First-principles data

With r2SCAN meta-GGA, we obtain for Fe4Ni15Zn [P4/mmm] a plasma energy of 5.59 eV, a √⟨v_F²⟩ of 5.08 ×10⁵ m/s, a ρ·λ of 10.4 ×10⁻¹⁶ Ω m², a min. plasma freq. of 5.47 eV, a largest principal plasma frequency of 5.64 eV and a figure of merit ρλ along the optimal transport axis of 9.81 ×10⁻¹⁶ Ω m². Calculations on Al5N2PAs2 [R3m] with GGA-PBEsol yield a polycrystalline shear modulus in the Voigt-Reuss-Hill approximation of 37.48 GPa, a VRH-averaged elastic modulus E of 99.18 GPa, an elastic modulus C11 of 131.4 GPa, an elastic modulus C12 of 65.34 GPa, an elastic modulus C13 of 61.32 GPa and an elastic modulus C33 of 219.8 GPa. Calculations on Mo2K3Br9 (10-10) [P63/m] (terminated by a half-occupied layer of KBr, with Br beneath) with r2SCAN+U+rVV10 yield a mean of the two principal surface stresses (tension positive) of -0.1 N/m. Calculations on LaSF [Pnma] with r2SCAN meta-GGA yield a m_h* (∥ c) of 1.5 m_e, a hole effective mass along b of 1.6 m_e and a hole effective mass along the a axis of 1.7 m_e. With r2SCAN meta-GGA, we obtain for Zn15Ag2Y2 [R-3m] an Y 4d electron count per atom (filled states) of 2.9, an occupied Y 4d band centre relative to E_F of -2.09 eV, an Ag 4d electron count per atom (filled states) of 9.8, an occupied Ag 4d band centre relative to E_F of -5.31 eV, a Zn 3d electron count per atom (filled states) of 10 and an occupied Zn 3d band centre relative to E_F of -7.72 eV. With r2SCAN+rVV10, we obtain for GdPSe2S2 [P-1] a hull distance of 9 meV per atom, an E_coh of 4.33 eV/atom and a calculated density of 4.54 g/cm3. Calculations on BiDyK2Se4 [P2/m] with HSE06 hybrid DFT (remark: 4f levels left out) yield a theoretical VBM–CBM gap of 2.50 eV. With r2SCAN+U, we obtain for VNbMnO6 [Cm] an average QTAIM atomic volume of Mn of 10.3 Å3, an average QTAIM atomic volume of Nb of 9.5 Å3, an average QTAIM atomic volume of V of 6.6 Å3 and an average QTAIM atomic volume of O of 13.5 Å3. With HSE06 hybrid DFT, we obtain for Pa2Y5O12 [C2/m] a largest sphere-integrated Pa moment magnitude of 0.29 μ_B. With r2SCAN meta-GGA, we obtain for WTi3B4 [Pm] an EFG tensor eigenvalue V_zz for W of 6.10 ×10²¹ V/m² and a η of the EFG at W of 0.75. With GGA-PBEsol, we obtain for Al2CoFe [P4/mmm] (33% unlike-species pairs, P4/mmm ordering) a net magnetic moment μ of 0.14 Bohr magnetons per atom. Calculations on Pt2V2Se7Te [P3m1] (spin-paired calculation) with vdW-DF2 yield a N(E) within ~0.4 eV of E_F of 0.579 states/eV per atom.